Calculated properties

compound & symmetry & case & functional & remark & result \\
\hline
tetragonal Li$_{4}$NH & I4$_{1}$/a & 300 K & DFT-r2SCAN & - & size of cubic forces relative to harmonic forces in per cent for classical thermal motion 22; percentage contribution of four-phonon processes to the scattering of heat-carrying phonons 12; coherences' conductivity κ$_{C}$ as a percentage of total lattice thermal conductivity 11 \\
chalcopyrite MgGeP$_{2}$(110)/tetragonal AgAlSe$_{2}$(110) interface & - & - & DFT-HSE06 & not checked against measurements & valence band discontinuity ΔE$_{v}$ (positive if higher in MgGeP$_{2}$) 0.24 eV; conduction band discontinuity ΔE$_{c}$ (positive if higher in MgGeP$_{2}$) 0.01 eV \\